First-principles data

crystal & symmetry & case & method & remark & result \\
\hline
half-Heusler BiAuCa & - & - & PBEsol with spin–orbit coupling & - & maximum phonon energy 24 meV \\
rhombohedral LaTl$_2$RbCl$_6$ & R3, no. 146 & - & r2SCAN shifted to the HSE06 gap with spin–orbit coupling & - & ordinary-ray index of refraction at a wavelength of 589 nm 1.82; real part of the refractive index for E ∥ c at 589 nm 1.79 \\
rhombohedral CuP$_2$BiSe$_6$ & R$\bar{3}$, no. 148 & 2D form, 1L & PET-OMAD-S+D3(BJ) (machine-learned potential) & - & cleavage energy 0.56 J m-2 \\
triclinic strontium metasilicate & P$\bar{1}$, no. 2 & evaluated at temperature T = 300 K & DFT-r2SCAN & - & lattice contribution to the thermal conductivity along a within one grain of size 100 nm 1.7 W/m-K; κ$_L$ ∥ b (within one 100 nm grain) 1.8 W/m-K; lattice contribution to the thermal conductivity along c within one grain of size 100 nm 1.7 W/m-K \\
orthorhombic MgNa$_2$Po$_2$ & Ibam, no. 72 & - & r2SCAN+rVV10 & - & average Bader volume of Na 11.3 Å³; average Bader volume of Mg 7.7 Å³; average Bader volume of Po 66.4 Å³ \\
Li2MgZnBi2 & P-4m2 & - & DFT-HSE06 & - & formation energy -0.41 eV atom⁻¹ \\
trigonal ordered InP$_{0.5}$As$_{0.25}$Sb$_{0.25}$ & P3m1, no. 156 & neutral In-site vacancy (V$_{In}$) (next to 3 P and 1 Sb), 32-atom supercell & MS0 & doubtful: the moment doesn't fit the electron count, so bands are partly filled on this k-mesh & total magnetic moment per cell 1.222 Bohr magnetons; highest spin magnetic moment among all atomic sites 0.170 Bohr magnetons \\
tetragonal MoTiZr & I4mm, no. 107 & - & DFT-PBEsol & - & lowest optical phonon frequency at Γ (imaginary shown as negative) 117.3 cm-1 \\
BaY2F8 & P4/mmm & - & DFT-r2SCAN & - & average vibrational frequency of the barium atoms 105 cm-1; average vibrational frequency of the yttrium atoms 191 cm-1; average vibrational frequency of the fluorine atoms 276 cm-1 \\
tetragonal In$_2$Ca$_4$O & I4$_1$/amd, no. 141 & Sr-on-Ca substitution (Sr$_{Ca}$) (13-fold site), 1/16 substitution & r2SCAN+rVV10 & doubtful: it includes the strain energy of another functional's geometry & energy of substitution 0.35 eV \\
monoclinic W$_2$InCuO$_8$ & C2/c, no. 15 & In antisite on the Cu site (In$_{Cu}$) & r2SCAN with HSE06 band edges & further charges may be stable & unpaired-electron count n$_{unp}$ at a net charge of +2 0.00; unpaired-electron count n$_{unp}$ at a net charge of +1 1 \\
CoPdGa2 & P4/mmm & - & DFT-r2SCAN & - & number of 3d electrons per cobalt atom in filled states 8.0; cobalt 3d band centre (filled states only, Fermi level at zero) -2.03 eV; number of 4d electrons per palladium atom in filled states 9.3; palladium 4d band centre (filled states only, Fermi level at zero) -3.85 eV; number of 4s electrons per gallium atom in filled states 1.0; gallium 4s band centre (filled states only, Fermi level at zero) -7.90 eV \\
rhombohedral V$_2$Ti$_2$C$_3$N & R$\bar{3}$m, no. 166 & (11$\bar{2}$0) face, film thickness 4.4 Å & DFT-HSE06 & - & density of states within about 0.2 eV of the Fermi energy 0.323 states/eV per atom \\
Y6Mg2C & C2/m & - & DFT-r2SCAN & - & formation energy -0.19 eV atom⁻¹ \\
tetragonal Cu$_3$CS$_4$ & I$\bar{4}$2m, no. 121 & - & DFT-r2SCAN & - & density of states within about 0.2 eV of the Fermi energy 0.628 states/eV per atom \\
MoNi2Pd & P4/mmm & - & DFT-r2SCAN & - & hyperbolic bandwidth 0.00 eV; mean imaginary dielectric constant ε₂ due to interband transitions at wavelengths of 800 to 2500 nm 60 \\
MoPO4F & C2/m & - & r2SCAN+U & - & ρ 3.80 g/cm3 \\
Sr2Ni3AuSb4 & C222 & Si substituting for Sb (site 1 of 3), 1 in 12 & optB88-vdW & doubtful: it includes the strain energy of another functional's geometry & energy of substitution -0.03 eV \\
tetragonal Al$_2$GaHf & I4/mmm, no. 139 & - & DFT-PBEsol & - & density of states within about 0.2 eV of the Fermi energy 0.289 states/eV per atom; mean Fermi speed 7.195 10⁵ m/s; modulus of rigidity (Hill average) 84.81 GPa; VRH-averaged elastic modulus E 203.8 GPa; elastic constant C$_{11}$ 197.1 GPa; elastic constant C$_{12}$ 107.7 GPa \\
orthorhombic germanium monosulfide & - & S-site vacancy (V$_{S}$) & r2SCAN+rVV10 with HSE06 band edges & further charges may be stable & (2+/+) level relative to the valence band maximum 0.36 eV; (2+/+) level's depth below the conduction band minimum 1.33 eV; (+/0) level relative to the valence band maximum 0.50 eV; donor ionization energy (+/0) 1.19 eV; acceptor ionization energy (0/−) 0.99 eV; (0/−) level's depth below the conduction band minimum 0.69 eV \\
tetragonal Ga$_3$Au$_4$AgLa$_2$ & P$\bar{4}$m2, no. 115 & - & DFT-r2SCAN & - & number of 5d electrons per gold atom in filled states 9.6; gold 5d band centre (filled states only, Fermi level at zero) -5.01 eV; number of 4s electrons per gallium atom in filled states 1.3; gallium 4s band centre (filled states only, Fermi level at zero) -6.50 eV; number of 4p electrons per gallium atom in filled states 2.4; gallium 4p band centre (filled states only, Fermi level at zero) -2.90 eV \\
tetragonal yttrium palladium borocarbide & I4/mmm, no. 139 & - & DFT-r2SCAN & - & pressure derivative of the highest mode frequency 6.3 cm-1/GPa; Grüneisen parameter γ$_i$ of the highest-wavenumber mode 0.85; lowest Grüneisen parameter among modes from 50 cm-1 upward 0.85; K$_0$ 183 GPa \\
tetragonal Sn$_2$CuNiY & I$\bar{4}$m2, no. 119 & - & DFT-r2SCAN & - & average Bader volume of Y 17.5 Å³; average Bader volume of Ni 16.5 Å³; average Bader volume of Cu 15.9 Å³; average Bader volume of Sn 24.9 Å³ \\
MgGe0.5Si0.5As2 & I-42d & random alloy & DFT-r2SCAN & - & cell volume per atom 24.0 Å3/atom \\